First-principles data

monoclinic Sn₂CaGe₃Te₆ (Pm, no. 6)
functional: HSE06
theoretical direct gap Eg^dir: 1.16 eV

triclinic CuPbTlO₂ (P1̄, no. 2)
functional: HSE06
theoretical direct gap Eg^dir: 1.68 eV

Rb2TaO3F (I4mm)
functional: HSEsol
theoretical direct gap Eg^dir: 4.62 eV
theoretical band gap with SOC: 3.74 eV
calculated density: 6.17 g/cm3
energy relative to competing phases: -14 meV/atom

trigonal CoZnS₂ (P3m1, no. 156)
functional: HSE06
theoretical direct gap Eg^dir: 3.01 eV

rhombohedral Zn₂Be₂KP₃ (R3̄m, no. 166)
functional: r²SCAN
theoretical direct gap Eg^dir: 1.33 eV

tetragonal Ag₂SrSiS₄ (I4̄2m, no. 121)
functional: r²SCAN
theoretical direct gap Eg^dir: 1.80 eV

orthorhombic AuY₂RbTe₄ (Cmcm, no. 63)
functional: HSE06
theoretical direct gap Eg^dir: 1.55 eV

hexagonal Nb₃Ga₃Si₂O₁₃ (P6̄2m, no. 189)
functional: HSE06
theoretical direct gap Eg^dir: 2.14 eV